BaIr2Cd5 [Immm] by MACE-MPA-0 (machine-learned potential) => unit cell volume (16 atoms) 394.4 Å³
tetragonal AuGaPd2 [P4/mmm] by r²SCAN+rVV10 => unit cell volume 60.12 Å³, number of formula units Z 1
C15 Zn2Zr by revTPSS => unit cell volume 387.4 Å³, number of formula units Z 8
hexagonal AlC2PV4 [P-6m2] by r2SCAN => unit cell volume (Z = 1) 91.68 Å³
rhombohedral CeCl6Ni [R-3] by r²SCAN+U => unit cell volume (hexagonal axes, 24 atoms) 607.2 Å³
monoclinic CdPd2 [C2/m] by r2SCAN => unit cell volume 194.9 Å³, number of formula units Z 4
Ba2ZrMoO6 [Cm] by r²SCAN+U => unit cell volume 569.2 Å³, number of formula units Z 4, volume per atom 14.23 Å³
tetragonal Hg2PtZn3 [P4/mmm] by PET-MAD-S 1.6 (machine-learned potential) => unit cell volume 103.1 Å³, number of formula units Z 1, volume per atom 17.19 Å³
LaGa4 [Imma] by r2SCAN => unit cell volume 412.4 Å³, number of formula units Z 4, volume per atom 20.62 Å³
olivine-type lithium nickel phosphate by LDA => unit cell volume 258.2 Å³, number of formula units Z 4
tetragonal Al3BN2P2 [P-4m2] by r2SCAN => unit cell volume (Z = 1) 102.7 Å³, volume per atom 12.84 Å³
trigonal Al2GaN4Y [P3m1] by r2SCAN => unit cell volume (8 atoms) 99.26 Å³, volume per atom 12.41 Å³
monoclinic CdI4Nb [C2/m] by r²SCAN+D3(BJ) => unit cell volume (12 atoms) 403.9 Å³
hexagonal MgSeSnTe [P-6m2] by LDA => unit cell volume 276.8 Å³, number of atoms in the cell 8
Ti3Cu4SiGe [P-6] by r2SCAN => unit cell volume 124.0 Å³, number of formula units Z 1
monoclinic MgNd2O6Sn [P21/c] by r2SCAN => unit cell volume 253.0 Å³, number of formula units Z 2
orthorhombic As2La3S [Immm] by r2SCAN => unit cell volume (12 atoms) 340.5 Å³
monoclinic CdCu2GeS3Se [Cm] by r2SCAN => unit cell volume (Z = 2) 328.8 Å³
orthorhombic AlB3N4 [Amm2] by PBE => unit cell volume 114.4 Å³, number of formula units Z 2
orthorhombic BeHg2Te3 [Cmc21] by HSE06 => unit cell volume 724.2 Å³, number of formula units Z 4, volume per atom 30.17 Å³
KC2As [Cmcm] by r2SCAN => unit cell volume 651.5 Å³, number of formula units Z 8, volume per atom 20.36 Å³
L12 Fe3Ni by EAM (force field) => unit cell volume (4 atoms) 42.22 Å³
In4AlSb4As [Imm2] by r²SCAN+SOC => unit cell volume 649.5 Å³, number of atoms in the cell 20, volume per atom 32.47 Å³
tetragonal AuCuPt2 [P4mm] by rev-vdW-DF2 => unit cell volume (Z = 1) 60.50 Å³